DFT results

Al8 La1 Y3 [I-42d, #122] by PET-OMat-S (machine-learned potential) → volume of the conventional unit cell (Z = 4) 1005 Å³
Cs1 Ga1 Se4 Zn2 [I222, #23] by DFT-r2SCAN → volume of the conventional unit cell (16 atoms) 500.0 Å³
Hf2 S1 Se5 Ti1 [P1, #1] by rev-vdW-DF2 → volume of the unit cell 209.9 Å³, number of formula units Z 1, volume per atom 23.32 Å³
EuNbB4 [P6/mmm] by DFT-r2SCAN → unit cell volume 64.62 Å³, number of formula units Z 1, volume per atom 10.77 Å³
Ca1 In1 La2 O1 [P4/mmm, #123] by HISS → unit cell volume 126.9 Å³, number of formula units Z 1
Cd1 Ge2 Mg1 Rh8 Zn4 [I4/mmm, #139] by DFT-HSE06 → cell volume 443.4 Å³, number of formula units Z 2, volume per atom 13.86 Å³
Pd2 Ti3 [P4/mmm, #123] by DFT-r2SCAN → unit-cell volume 158.0 Å³, number of atoms in the cell 10
Pb2 S3 Sn1 [I4/mmm, #139] by MACE-MPA-0 (machine-learned potential) → cell volume (12 atoms) 318.0 Å³
ordered GaAs₀.₂₅Sb₀.₇₅ [P3m1, #156] by DFT-PBE → unit cell volume (8 atoms) 227.4 Å³, volume per atom 28.42 Å³
Te1 Zn1 [P6₃/mmc, #194] by PET-MAD-S 1.6 (machine-learned potential) → unit-cell volume (4 atoms) 117.8 Å³
Br1 Fe1 O5 Te2 [P2₁/c, #14] by r²SCAN+U+rVV10 → unit cell volume (Z = 8) 1193 Å³
In2 Rh2 Sn1 [P-3m1, #164] by HISS → cell volume 93.56 Å³, number of formula units Z 1, volume per atom 18.71 Å³
As1 Cd1 Cl1 Pb1 [P3m1, #156] by rev-vdW-DF2 → cell volume V (8 atoms) 219.8 Å³
Li3BiS3 [R3c] by DFT-r2SCAN → cell volume (hexagonal axes, 42 atoms) 839.2 Å³, volume per atom 19.98 Å³
Tl2AgBSe4 [P-1] by DFT-PBEsol → volume of the unit cell (16 atoms) 386.1 Å³
Ag1 P1 Rb1 S3 [P2₁/c, #14] by DFT-r2SCAN → cell volume (24 atoms) 644.2 Å³
Mg3 P2 [P-3m1, #164] by DFT-PBEsol → unit-cell volume (Z = 1) 96.13 Å³
Al1 Au2 Cu1 Te4 [Fmm2, #42] by DFT-r2SCAN → conventional cell volume (32 atoms) 914.1 Å³
Ba2 O6 Sn1 Ti1 [Fm-3m, #225] by DFT (LDA) → cell volume (Z = 4) 517.1 Å³, volume per atom 12.93 Å³
Co3 Nb2 Ru1 [R-3m, #166] by DFT-r2SCAN → unit cell volume (hexagonal axes, Z = 3) 236.9 Å³, volume per atom 13.16 Å³
As3 Cd2 Ga3 Se2 [Imm2, #44] by r²SCAN+rVV10 → cell volume (Z = 2) 492.0 Å³
Ac1 Cs1 Mn1 S4 [P2₁/m, #11] by r²SCAN+rVV10 → unit-cell volume (Z = 2) 407.5 Å³
NbSnPtSe6 [R3] by r²SCAN+rVV10 → volume of the conventional unit cell (hexagonal axes) 660.9 Å³, number of formula units Z 3, volume per atom 24.48 Å³
La1 Ni1 Pt2 [P4/mmm, #123] by DFT-PBEsol → unit cell volume (Z = 1) 68.44 Å³, volume per atom 17.11 Å³
InAl3SbAs3 [P3m1] by PET-OMat-S (machine-learned potential) → unit cell volume 212.7 Å³, number of atoms in the cell 8
Mn1 Pd3 [R-3m, #166] by DFT-r2SCAN → volume of the unit cell (hexagonal axes, 12 atoms) 178.1 Å³, volume per atom 14.84 Å³
Bi2 Ni3 Se2 [R-3m, #166] by r²SCAN+rVV10 → cell volume V (hexagonal axes) 391.0 Å³, number of atoms in the cell 21, volume per atom 18.62 Å³
Ag1 In3 K2 Se6 [C2/c, #15] by PBE+D3 → conventional cell volume (Z = 8) 2875 Å³, volume per atom 29.95 Å³
MgCdGe2O4 [P4mm] by DFT-r2SCAN → unit-cell volume 120.0 Å³, number of formula units Z 1
antiperovskite La₃InO by WC → cell volume 126.1 Å³, number of formula units Z 1
NaBi [P4/mmm] by r²SCAN+rVV10 → cell volume V 55.46 Å³, number of atoms in the cell 2
Ca3 O13 Ta4 [R3m, #160] by DFT-HSE06 → unit cell volume (hexagonal axes) 852.6 Å³, number of formula units Z 3, volume per atom 14.21 Å³